Simulation summary

Compound; Symmetry; Theory; Real dielectric function ε1(633 nm); ε2 at 633 nm
PtAg2; P-3m1; r²SCAN; -9.3; 12
La2Mg4IrAg; Amm2; r²SCAN; -5.7; 21
CaAgGa3; Cmcm; r²SCAN; -3.9; 16
CaCu2Ga; P63/mmc; r²SCAN; -6.9; 4.7
Ti2NiIr; Fmmm; r²SCAN; 6.7; 16
Mg3NbPd12; P4/mmm; r²SCAN; -7.5; 26
BaPd2SnBi; P21/m; r²SCAN+rVV10; -6.8; 14
AuSb4Te7; P-3m1; r²SCAN+rVV10; -1.8; 45
Pd3CuAl4; R3; r²SCAN; 0.62; 17
Cr2MnAl; Immm; r²SCAN; 8.0; 18
Ca3HfRh4; P4/mmm; r²SCAN; -6.7; 9.9
TiTaRh2; P4/mmm; r²SCAN; 1.6; 26